DFT results

At the r²SCAN with HSE06 band edges level, N_O in caesium hydroxide [Pnma, #62] shows a transition level above valence band (+1/0) of 1.37 eV, a transition level below conduction band (+1/0) of 4.06 eV, a transition level above valence band (0/-1) of 3.46 eV and a transition level below conduction band (0/-1) of 1.97 eV.